* Al4 Ga1 P5 [Imm2]: DFT (r2SCAN) Frohlich coupling strength for holes 0.372, E_bind of the hole polaron 22 meV, average energy of the polar longitudinal-optic modes 58 meV
* chalcopyrite MgGeP2: DFT (r2SCAN) Frohlich coupling strength for holes 0.268, E_bind of the hole polaron 13 meV, hole polaron effective mass 0.38 m_0, average energy of the polar longitudinal-optic modes 49 meV